DFT results

Zr<sub>2</sub>Te<sub>4</sub>O<sub>11</sub>Cl<sub>2</sub> (P-1) by r2SCAN+rVV10 -> m*<sub>DOS</sub>,h 1.1 m0, effective valence band density of states (300 K) 2.8e+19 cm⁻³, energy separation ΔE to the next valence band 0.22 eV
Na3BiO(OH)4·2H2O (#2) by r2SCAN+rVV10 -> m*<sub>DOS</sub>,h 13 m0, effective valence band density of states (300 K) 1.1e+21 cm⁻³, energy separation ΔE to the next valence band 0.06 eV
Hf2TeS6 (C2/m) by r2SCAN+rVV10 -> m*<sub>DOS</sub>,h 2.4 m0, effective valence band density of states (300 K) 9.4e+19 cm⁻³, energy separation ΔE to the next valence band 0.43 eV
CeBr<sub>4</sub> (C2/m) by r2SCAN+rVV10 -> m*<sub>DOS</sub>,h 5.5 m0, effective valence band density of states (300 K) 3.3e+20 cm⁻³, energy separation ΔE to the next valence band 0.00 eV
CsF·2H<sub>2</sub>O (Pmc2<sub>1</sub>) by r2SCAN+rVV10 -> m*<sub>DOS</sub>,h 11 m0, effective valence band density of states (300 K) 9.3e+20 cm⁻³, energy separation ΔE to the next valence band 0.00 eV
C12H18AgN5O3S (Pmn21) by r2SCAN+rVV10 -> m*<sub>DOS</sub>,h 8.3 m0, effective valence band density of states (300 K) 6e+20 cm⁻³, energy separation ΔE to the next valence band 0.00 eV
Mn<sub>2</sub>Br<sub>3</sub>Cl (C2/m) by r2SCAN+U+rVV10 -> m*<sub>DOS</sub>,h 3.3 m0, effective valence band density of states (300 K) 1.5e+20 cm⁻³, energy separation to the next valence band of the same spin 0.02 eV
NaSbBr<sub>4</sub> (C2/c) by r2SCAN+rVV10 -> m*<sub>DOS</sub>,h 3.2 m0, effective valence band density of states (300 K) 1.4e+20 cm⁻³, energy separation ΔE to the next valence band 0.06 eV
CaGeCl<sub>4</sub> (C2) by r2SCAN+rVV10 -> m*<sub>DOS</sub>,h 2.9 m0, effective valence band density of states (300 K) 1.2e+20 cm⁻³, energy separation ΔE to the next valence band 1.48 eV
LiBiI4 (P2/m) by r2SCAN+rVV10 -> m*<sub>DOS</sub>,h 1.6 m0, effective valence band density of states (300 K) 5.2e+19 cm⁻³, energy separation ΔE to the next valence band 0.04 eV
FeZrCl<sub>6</sub> (C2/c) by r2SCAN+U+rVV10 -> m*<sub>DOS</sub>,h 14 m0, effective valence band density of states (300 K) 1.4e+21 cm⁻³, energy separation to the next valence band of the same spin 0.70 eV